Simulation summary

Task: estimate the LDA result for Bi2InTe4 (space group R-3m).
Answer: shear modulus G 16 GPa and elastic modulus (E) 43 GPa